DFT results

compound, space group, method, cell volume V (hexagonal axes) [Å³], number of atoms in the cell
rhombohedral BiAsTe2Se, "R3m, no. 160", r2SCAN+rVV10, 443.4, 15